First-principles data

According to DD-r2SCANH with spin-orbit coupling, Ba4B11O20F (Cmc2_1) (using the r²SCAN-relaxed structure) has a theoretical band gap of 8.80 eV.
According to GW (G0W0 from r2SCAN), BaSrPb (P4/nmm) (in the BaCaPb lattice) has a theoretical band gap of 0.51 eV.
According to r2SCAN+rVV10, Sr2PtBr8 (C2/m) has an energy of formation of -1.41 eV/atom.
According to r2SCAN+rVV10, NiSi(001) on ferroelectric orthorhombic HfO2(100) (remark: this method failed a lab check: work of separation) has a work of separation of 1.62 J/m².
According to r2SCAN, La6C2O3N (C2/m) has a wavelength (dip in reflectance) of 410 nm and a reflectance (dip in reflectance) of 17 %.
According to HSE06, Na3BiMg2O6 (C2/m) has an electronic permittivity of 3.25, a refractive index of 1.80, a birefringence of 0.142, a reflectance below the gap of 0.082 and an electronic polarisability of 14.1 Å³ per formula unit.
According to r2SCAN, Ca2RuSi2 (C2/m) has an interband ε2 (0.5 eV) of 34, an interband ε2 (0.75 eV) of 23, an interband ε2 (1 eV) of 15, an interband ε2 (1.25 eV) of 13, an interband ε2 (1.5 eV) of 14 and an interband ε2 (2 eV) of 12.
At the r2SCAN+rVV10 with HSE06 band edges level, v_Sb in TlSbP2S6 (P2_1) (growth conditions most conducive to defect formation) shows a formation energy with Fermi level in mid gap of 0.41 eV.
At the HSE06 level, Rb2ErTmSe4 (P2/m) (remark: 4f levels left out) shows a theoretical band gap of 2.74 eV.
At the HISS+SOC level, ScAlPAs (Cm) shows a theoretical band gap of 2.27 eV.
At the SCAN level, V2Ru (P-3m1) shows a density of states within about 0.2 eV of the Fermi level of 0.495 states/eV per atom.
At the LDA level, NpN2 (Fm-3m) shows an elastic constant C12 of 156.2 GPa, an elastic constant C44 of 83.08 GPa, a largest spin moment on one atom of 1.004 μB, a Poisson's ratio (Hill average) of 0.319, a longitudinal speed of sound in a polycrystal of 5.779 km/s and a transverse speed of sound in a polycrystal of 2.981 km/s.
According to PBEsol, the (001) surface of Pt2Ni5Ga2 (C2/m) (11.0 Å film) has a theoretical band gap of 0.00 eV.
According to LDA, a sheet of plumboselite (Pb3SeO5) (layer number N = 1) has a surface electron affinity of 2.67 eV.
At the r2SCAN level, Ba2La3Ti3NbO15 (P3c1) shows a density of 6.10 g/cm³, an energy above competing phases of 7 meV/atom and a cohesive energy of 6.79 eV/atom.
According to r2SCAN, orthorhombic IrSi has a spin polarisation of the current, negative for the minority spin of 0.00 %, a lowest plasma frequency of any direction of 1.84 eV, a highest plasma frequency of any direction of 5.66 eV, a resistivity times mean free path of 17.1 10⁻¹⁶ Ω m², a resistivity times mean free path, along the best axis of 8.2 10⁻¹⁶ Ω m² and a resistivity times mean free path, along the worst axis of 67.6 10⁻¹⁶ Ω m².
According to r2SCAN+rVV10, PtSiSb2 (Pca2_1) (without spin polarization) has a theoretical band gap of 0.00 eV.
According to r2SCAN+U, CoPtAsO6 (P-31c) has a field gradient Vzz (Co) of 8.78 ×10²¹ V/m², a field gradient's asymmetry (Co) of 0.00, a quadrupole coupling size (Co) of 89.2 MHz, a highest NQR line (Co) of 19.1 MHz, a field gradient Vzz (As) of 3.31 ×10²¹ V/m² and a field gradient's asymmetry (As) of 0.00.
At the r2SCAN level, Ba2Rh2Zn3 (C2/m) shows an energy of formation of -0.37 eV/atom.
According to r2SCAN, Cu2HgSiS2TeSe (P1) (biaxial ε∥ = -3%, (001) plane) (remark: doubtful) has a hole mass (harmonic mean over directions) of 0.644 m_e.
According to HISS, Sb4Se4TeS (P2/m) (biaxial ε∥ = -0.5%, (001) plane) has a theoretical smallest direct gap of 0.559 eV.
According to r2SCAN, TlO(OH) (Pmn2_1) has a bulk modulus of 104 GPa.
According to r2SCAN, La4GaSiN (Cmcm) has an electrons per atom (filled shells, Ga 4p) of 2.3, a band centre from the Fermi level (filled shells, Ga 4p) of -1.03 eV, an electrons per atom (filled shells, Si 3p) of 3.1, a band centre from the Fermi level (filled shells, Si 3p) of -1.63 eV, an electrons per atom (filled shells, N 2p) of 3.8 and a band centre from the Fermi level (filled shells, N 2p) of -3.17 eV.
According to r2SCAN, Fe6IrPt5 (Immm) has an electrons per atom (filled shells, Fe 3d) of 6.5, a band centre from the Fermi level (filled shells, Fe 3d) of -3.89 eV, an electrons per atom (filled shells, Ir 5d) of 8.1, a band centre from the Fermi level (filled shells, Ir 5d) of -3.40 eV, an electrons per atom (filled shells, Pt 5d) of 9.0 and a band centre from the Fermi level (filled shells, Pt 5d) of -4.19 eV.